Simulation summary

Compound & Space group & Method & Result \\
\hline
trigonal Pb1 S2 Zn1 & No. 156 & r²SCAN & mean electron mass 0.46 m_e \\
SrMnPF & P4/nmm & r²SCAN & net moment 0.0 μB/atom \\